Crystal, Symmetry, System, Functional, Seebeck coefficient at 300 K (doping 1e+18 per cm³) [μV/K], Seebeck coefficient at 300 K (doping 1e+19 per cm³) [μV/K], Seebeck coefficient at 300 K (doping 1e+20 per cm³) [μV/K]
CdZnSe2, P-4m2, electrons, HSE06 with spin–orbit coupling, -230, -80, -22